Simulation summary

We ran r2SCAN+rVV10 on CoAuAgIn (space group I-4m2, no. 119) and found that its computed energy gap is 0.0 eV.